Computed values

Q: What does r2SCAN+rVV10 give for Ba$_2$TaIrSe$_6$ (Pnnm, orthorhombic)?
A: The unit cell volume is 515.2 Å³ and the number of atoms in the cell is 20.

Q: What does hybrid DFT (HSE06) give for KHI$_2$ (I4/mcm, tetragonal)?
A: The unit cell volume is 578.0 Å³ and the number of atoms in the cell is 16.

Q: What does r2SCAN+U give for NiGeAsO$_6$ (P-31c, trigonal)?
A: The unit cell volume (18 atoms) is 174.4 Å³.

Q: What does DFT (PBEsol) give for MnFePtNi (Pmmm, orthorhombic)?
A: The unit cell volume is 48.78 Å³ and the number of formula units Z is 1.

Task: estimate the DFT (PBEsol) result for CdZnS2 (Cm).
Answer: unit cell volume (16 atoms) 347.8 Å³ and volume per atom 21.74 Å³

Q: What does DFT (PBEsol) give for AuZn$_3$SbO$_6$ (R-3c, rhombohedral)?
A: The unit cell volume (hexagonal axes) is 827.9 Å³, the number of formula units Z is 6 and the volume per atom is 12.54 Å³.

Task: estimate the rev-vdW-DF2 result for Hf$_3$Te$_2$Se (C2/m, monoclinic).
Answer: unit cell volume (Z = 4) 549.8 Å³

Q: What does DFT (r2SCAN) give for Na$_2$YPaS$_4$ (P2/m, monoclinic)?
A: The unit cell volume (8 atoms) is 183.4 Å³.